triclinic K3BiO4 in P-1
functional: r2SCAN meta-GGA
shear modulus G: 18.1 GPa
Young's modulus E: 46.9 GPa
transverse contraction ratio: 0.30
crystallographic density D_x: 4.28 g/cm^3
bulk modulus: 35.9 GPa
A_U: 1.2

monoclinic CaInSn2Te4 in P2/m
functional: r²SCAN+rVV10
shear modulus G: 20.7 GPa
Young's modulus E: 53.9 GPa
transverse contraction ratio: 0.30
crystallographic density D_x: 5.92 g/cm^3
bulk modulus: 45.0 GPa
A_U: 1.7

monoclinic CsH3Se2O8 in P2_1/c
functional: r2SCAN meta-GGA
shear modulus G: 6.5 GPa
Young's modulus E: 17.0 GPa
transverse contraction ratio: 0.30
crystallographic density D_x: 3.28 g/cm^3
bulk modulus: 13.9 GPa
A_U: 1.2

SrHI in P4/nmm
functional: r²SCAN+rVV10
shear modulus G: 15.4 GPa
Young's modulus E: 37.6 GPa
transverse contraction ratio: 0.22
crystallographic density D_x: 4.61 g/cm^3
bulk modulus: 16.5 GPa
A_U: 4.3
measured: density = 4.43 g/cm³ (PbClF type, 298 K)

Cd2SnSiAs4 in I-4
functional: r²SCAN+rVV10
shear modulus G: 29 GPa
Young's modulus E: 76 GPa

GeSi8As7 in P2/m
functional: r2SCAN meta-GGA
shear modulus G: 14 GPa
Young's modulus E: 34 GPa

tetragonal BaSr2Cu2 in P4/mbm
functional: r2SCAN meta-GGA
shear modulus G: 12.1 GPa
Young's modulus E: 30.5 GPa
transverse contraction ratio: 0.26
crystallographic density D_x: 4.41 g/cm^3
bulk modulus: 21.4 GPa
A_U: 0.07

orthorhombic RbCdCl3 in Pnma
functional: r²SCAN+rVV10
shear modulus G: 12 GPa
Young's modulus E: 32 GPa

hexagonal Cs7O in P-6m2
functional: r2SCAN meta-GGA
shear modulus G: 0.8 GPa
Young's modulus E: 2.1 GPa
transverse contraction ratio: 0.32
crystallographic density D_x: 2.09 g/cm^3
bulk modulus: 2.0 GPa
A_U: 0.00

orthorhombic Ti3Al5 in Pmmm
functional: r2SCAN meta-GGA
shear modulus G: 87.1 GPa
Young's modulus E: 210 GPa
transverse contraction ratio: 0.20
crystallographic density D_x: 3.65 g/cm^3
bulk modulus: 118 GPa
A_U: 0.26

monoclinic CsNbCl6 in C2/c
functional: r²SCAN+rVV10
shear modulus G: 8.5 GPa
Young's modulus E: 21.4 GPa
transverse contraction ratio: 0.26
crystallographic density D_x: 3.24 g/cm^3
bulk modulus: 14.8 GPa
A_U: 0.31

rhombohedral Fe8Ga in R-3
functional: r2SCAN meta-GGA
shear modulus G: 77 GPa
Young's modulus E: 199 GPa

tetragonal LaCoCuP2 in I-4m2
functional: r2SCAN meta-GGA
shear modulus G: 53.5 GPa
Young's modulus E: 137 GPa
transverse contraction ratio: 0.28
crystallographic density D_x: 6.42 g/cm^3
bulk modulus: 102 GPa
A_U: 0.69

hexagonal Ba5Al6 in P-6m2
functional: r2SCAN meta-GGA
shear modulus G: 17.7 GPa
Young's modulus E: 44.0 GPa
transverse contraction ratio: 0.24
crystallographic density D_x: 3.92 g/cm^3
bulk modulus: 28.6 GPa
A_U: 0.12

orthorhombic ScZr2Ir in Immm
functional: r2SCAN meta-GGA
shear modulus G: 57.2 GPa
Young's modulus E: 145 GPa
transverse contraction ratio: 0.27
crystallographic density D_x: 8.56 g/cm^3
bulk modulus: 104 GPa
A_U: 0.51

hexagonal Zr5GeSb3 in P6_3/mcm
functional: r2SCAN meta-GGA
shear modulus G: 70.4 GPa
Young's modulus E: 177 GPa
transverse contraction ratio: 0.26
crystallographic density D_x: 7.78 g/cm^3
bulk modulus: 121 GPa
A_U: 0.03